r2SCAN meta-GGA run on Y2Ir5Ga4 (space group #69) finished: bare Drude plasma energy = 3.49 eV, smallest principal value of unscreened ħω_p = 1.73 eV, first (lowest) plasmon energy = 17.31 eV, solar absorptivity of the opaque material = 41 %, luminous transmittance T_lum for a 10 nm thin film = 29 %, width of the energy range where the principal components of Re ε differ in sign = 0.00 eV
r2SCAN meta-GGA run on Sc3Ru3As2P (space group #189) finished: Ru quadrupolar coupling magnitude = 10.2 MHz, frequency of the uppermost Ru NQR line = 3.06 MHz, main component Vzz of the EFG tensor at As = -9.86 ×10²¹ V/m², ηQ(As) = 0.00, As quadrupolar coupling magnitude = 74.1 MHz, frequency of the uppermost As NQR line = 37.1 MHz
r2SCAN meta-GGA run on Sr3LaZnRuO8 (space group #38) finished: effective mass of electrons = 6.70 m0
r2SCAN meta-GGA run on Pb2CdPtO6 (space group Cmmm) finished: bare Drude plasma energy = 1.66 eV, smallest principal value of unscreened ħω_p = 1.13 eV, solar absorptivity of the opaque material = 76 %, luminous transmittance T_lum for a 10 nm thin film = 65 %, width of the energy range where the principal components of Re ε differ in sign = 0.14 eV, average interband dielectric loss factor ε″ over the 800–2500 nm band = 5.1